r2SCAN predicts that the (100) surface of HgCd4O5 [I4/m] (ending in half a plane of HgO over CdO) has a surface formation energy of 0.89 J/m^2.

r2SCAN gives the (001) surface of B20 PtAl [P213] (4.9 Å film) a surface formation energy of 1.52 J/m^2.

r2SCAN+rVV10 gives tetragonal BiAg3Te4 (110) [I-42m, no. 121] a surface formation energy of 0.26 J/m^2.

r2SCAN predicts that pseudobrookite TiGa2O5 (043) has a surface formation energy of 1.00 J/m^2.

r2SCAN+rVV10 gives the (11-1) surface of ThTa2O7 [C2/m] a surface formation energy of 1.23 J/m^2.

r2SCAN+rVV10 gives a (100) slab of cyclododecasulfur (S) a surface formation energy of 0.13 J/m^2.

r2SCAN gives the (11-20) surface of CdZn2S2Se [R3m] (9.8 Å film) a surface formation energy of 0.32 J/m^2.

PBEsol gives tetragonal NiRu3Y4 (100) [I4/mmm, no. 139] (7.1 Å thick layer) a surface formation energy of 1.68 J/m^2.

PBEsol gives the (001) surface of Nb2Mo [I4/mmm] (14.6 Å film) a surface formation energy of 2.85 J/m^2.

r2SCAN gives tetragonal AlGaCu2Te4 (100) [I-4, no. 82] a surface formation energy of 0.70 J/m^2.

r2SCAN predicts that tetragonal Pd5Fe3 (110) [P4/mmm, no. 123] (9.6 Å thick layer) (remark: doubtful: it includes the strain energy of another functional's geometry) has a surface formation energy of 1.82 J/m^2.

r2SCAN+rVV10 gives the (10-1) surface of PoSe3 [P21/m] a surface formation energy of 0.18 J/m^2.

r2SCAN predicts that orthorhombic Ir2Ti (110) [Immm, no. 71] has a surface formation energy of 2.00 J/m^2.

r2SCAN predicts that tetragonal Ag2BaF4 (211) [I41/a, no. 88] has a surface formation energy of 0.39 J/m^2.

r2SCAN+U predicts that the (01-1) surface of BaTi10O20 [P-1] (ending in Ba over 5 O) has a surface formation energy of 0.74 J/m^2.

r2SCAN+rVV10 predicts that cubic Al3InSb4 (110) [P-43m, no. 215] has a surface formation energy of 0.70 J/m^2.